formula & space group & case & experimental value & functional & remark & γ [mJ/(mol K²)] \\
\hline
FeCo$_{4}$Mn & P6/mmm, hexagonal & uniaxial strain ε = -2.4% along [0001] & - & PBEsol+DMFT & - & 61.44 \\
MnIr$_{3}$ & P6$_{3}$/mmc, hexagonal & - & - & PBEsol+DMFT & not the ground state & 22.028 \\
Co$_{2}$Al$_{3}$ & R$\bar{3}$m, rhombohedral & (10$\bar{1}$1) slab, 7.1 Å thin film & - & PBEsol+DMFT & - & 29.985 \\
IrRh & I4$_{1}$/amd, tetragonal & - & - & PBEsol+DMFT & - & 5.364 \\
TaW$_{4}$Mo & P$\bar{3}$m1, trigonal & - & - & PBEsol+DMFT & - & 5.616 \\
VTiCN & R3m, rhombohedral & - & - & PBEsol+DMFT & - & 4.920 \\
Pd4Te & P-421c & (001) surface, 5.7 Å film & - & PBEsol+DMFT & - & 8.555 \\
TiCo4Al3 & I4/mmm & at 12 GPa & - & PBEsol+DMFT & - & 23.008 \\
D022 VAl$_{3}$ & - & uniaxial strain ε = +1.6% along [100] & - & PBEsol+DMFT & - & 2.876 \\
NiPt & Pmma, orthorhombic & at 9 GPa & Pt0.5Ni0.5 (alloy, disordered fcc, Fm-3m) at ambient pressure: Sommerfeld coefficient 12.81 mJ/(mol K²) (polycrystal, disordered, low-temperature specific heat) & PBEsol+DMFT & - & 15.960 \\
LaScRu & P4/nmm, tetragonal & - & - & PBEsol+DMFT & - & 5.709 \\
Ta$_{10}$VMo & C2/m, monoclinic & - & - & PBEsol+DMFT & - & 39.64 \\